First-principles data

Q: What does r²SCAN give for orthorhombic Y3RuIn2 in Cmmm?
A: The first-neighbor distance r(Y–Ru) is 2.98 Å and the first-neighbor distance r(Y–In) is 3.09 Å.

Task: estimate the r²SCAN result for Ag2ZnSiS4 in Pc (remark: without LO-TO splitting).
Answer: highest optical phonon frequency at Γ 516 1/cm